Computed values

Rb3Pb4F12 (space group Im-3, No. 204) was studied in DFT (r2SCAN), where its real part of the dielectric constant at a wavelength of 633 nm equals 1.8 and its ε″(633 nm) equals 0.06.

Within DFT (r2SCAN), AgAl2 (space group Pmmn) is found to have a real part of the dielectric constant at a wavelength of 633 nm of -28 and an ε″(633 nm) of 22.

La2In8Ga (space group P4/mmm, No. 123) was studied in DFT (r2SCAN), where its real part of the dielectric constant at a wavelength of 633 nm equals -18 and its ε″(633 nm) equals 21.

Ag3ZnAl6 (space group P-3m1, No. 164) was studied in DFT (r2SCAN), where its real part of the dielectric constant at a wavelength of 633 nm equals -34 and its ε″(633 nm) equals 26.

TmRh2Si2 (space group I4/mmm) was studied in DFT (r2SCAN), where its real part of the dielectric constant at a wavelength of 633 nm equals -3.0 and its ε″(633 nm) equals 18.

TiNb3In (space group C2/m, No. 12) was studied in DFT (r2SCAN), where its real part of the dielectric constant at a wavelength of 633 nm equals -1.1 and its ε″(633 nm) equals 27.

Ti2MoNi (space group Fm-3m) was studied in DFT (r2SCAN), where its real part of the dielectric constant at a wavelength of 633 nm equals -0.30 and its ε″(633 nm) equals 25.

NiPdAl (space group P4/nmm, No. 129) was studied in DFT (r2SCAN), where its real part of the dielectric constant at a wavelength of 633 nm equals -2.0 and its ε″(633 nm) equals 19.

Y2MgGe2 (space group P4/mbm, No. 127) was studied in DFT (r2SCAN), where its real part of the dielectric constant at a wavelength of 633 nm equals 13 and its ε″(633 nm) equals 18.

CaZnSb2 (space group Pnma, No. 62) was studied in r²SCAN+rVV10, where its real part of the dielectric constant at a wavelength of 633 nm equals 9.5 and its ε″(633 nm) equals 8.8.

Within r²SCAN+rVV10, Sr2YbS3 (space group P-3m1, No. 164) is found to have a real part of the dielectric constant at a wavelength of 633 nm of 4.3 and an ε″(633 nm) of 1.3.

Within DFT (r2SCAN), Mg4In5Al (space group P4/mmm) is found to have a real part of the dielectric constant at a wavelength of 633 nm of -40 and an ε″(633 nm) of 29.

Within DFT (r2SCAN), CaMg2Au (space group Cmcm, No. 63) is found to have a real part of the dielectric constant at a wavelength of 633 nm of -10 and an ε″(633 nm) of 12.

Ba3Au2Sb2 (space group C2/m, No. 12) was studied in r²SCAN+rVV10, where its real part of the dielectric constant at a wavelength of 633 nm equals 7.0 and its ε″(633 nm) equals 8.0.

MnNi2Ga2 (space group P-3m1) was studied in DFT (r2SCAN), where its real part of the dielectric constant at a wavelength of 633 nm equals -2.5 and its ε″(633 nm) equals 15.

Within DFT (r2SCAN), Pd8BBi2 (space group C2/m) is found to have a real part of the dielectric constant at a wavelength of 633 nm of -4.7 and an ε″(633 nm) of 16.

TiTa3Ga2C2 (space group P3m1, No. 156) was studied in DFT (r2SCAN), where its real part of the dielectric constant at a wavelength of 633 nm equals 3.7 and its ε″(633 nm) equals 18.

Ni4Cu3Zn2 (space group C2/m) was studied in DFT (r2SCAN), where its real part of the dielectric constant at a wavelength of 633 nm equals -6.3 and its ε″(633 nm) equals 17.

Within DFT (r2SCAN), Ti4VCo3 (space group Pmmm) is found to have a real part of the dielectric constant at a wavelength of 633 nm of 11 and an ε″(633 nm) of 23.

Within DFT (r2SCAN), Ba2PdAu6Si (space group R-3m, No. 166) is found to have a real part of the dielectric constant at a wavelength of 633 nm of -1.4 and an ε″(633 nm) of 14.

Sc4Pd3Al (space group P4/mmm, No. 123) was studied in DFT (r2SCAN), where its real part of the dielectric constant at a wavelength of 633 nm equals -4.3 and its ε″(633 nm) equals 11.

Within DFT (r2SCAN), Sc2ZrCu3Al3 (space group Amm2) is found to have a real part of the dielectric constant at a wavelength of 633 nm of -0.05 and an ε″(633 nm) of 22.

Within DFT (r2SCAN), Ba2Au3Ge (space group Pmm2) is found to have a real part of the dielectric constant at a wavelength of 633 nm of -4.8 and an ε″(633 nm) of 15.

ScHfSb (space group I4/mmm) was studied in DFT (r2SCAN), where its real part of the dielectric constant at a wavelength of 633 nm equals 1.4 and its ε″(633 nm) equals 15.

Within DFT (r2SCAN), YPdP (space group P63/mmc, No. 194) is found to have a real part of the dielectric constant at a wavelength of 633 nm of 9.1 and an ε″(633 nm) of 19.

Ba2NiC2 (space group P-3m1, No. 164) was studied in DFT (r2SCAN), where its real part of the dielectric constant at a wavelength of 633 nm equals 6.7 and its ε″(633 nm) equals 6.8.

Within DFT (r2SCAN), Ru4CuGa5 (space group P4/mmm, No. 123) is found to have a real part of the dielectric constant at a wavelength of 633 nm of 2.4 and an ε″(633 nm) of 12.